Simulation summary

Compound & Space group & Method & Remark & Result \\
\hline
La$_2$GaNiO$_6$ & R$\bar{3}$, #148 & DFT (r2SCAN) & another spin order may be lower & total magnetic moment per formula unit 1.0 μB \\
Rb4LiFe2O8 & Pmn21 & r²SCAN+U & the magnetic order is undecided & total magnetization 5.00 μB per formula unit \\
TiGe$_3$O$_8$ & Cmmm, #65 & DFT (r2SCAN) & - & magnetic moment 0.00 μB/formula unit \\
Mo2GaB2 & Pmmn & revTPSS & - & magnetic moment 0.00 μB/formula unit \\
Te$_2$S$_4$ & C2/m, #12 & r²SCAN+rVV10 & - & net magnetic moment 0.00 μB per formula unit \\
Gd$_3$Nb$_4$O$_3$ & P2$_1$/m, #11 & DFT (r2SCAN) & - & total spin moment 0.00 μB/formula unit \\
Zn$_2$NBr & Pna2$_1$, #33 & hybrid DFT (HSE06) & - & net moment per formula unit 0.00 μB \\
PrAuGe & P63mc & LDA (VWN) & other calculations of this phase find no net moment & magnetic moment per formula unit 2.06 μB \\
K$_2$NaV$_3$O$_9$ & Pm, #6 & PBE+U & - & magnetic moment 0.00 μB per formula unit \\
AuAs2 & C2/c & DFT (r2SCAN) & - & total magnetic moment 0.00 μB/formula unit \\
Rb$_2$Ge$_2$S$_5$ & C2/c, #15 & r²SCAN+rVV10 & - & total magnetization 0.00 μB per formula unit \\
CrTiCN & Cm, #8 & PW91 & - & magnetic moment per formula unit 0.00 μB \\
YbCuSi & P6$_3$/mmc, #194 & DFT (r2SCAN) & - & total magnetic moment 0.00 μB/formula unit \\
Au4Br3Cl & Cmm2 & r²SCAN+D4 & - & total spin moment 0.00 μB/formula unit \\
VNbO4 & Pbcn & DFT (PBE) & - & total spin moment per formula unit 2.00 μB \\
ZrNbCoSi$_2$ & I$\bar{4}$m2, #119 & hybrid DFT (HSE06) & another spin order may be lower & magnetic moment per formula unit 2.29 μB \\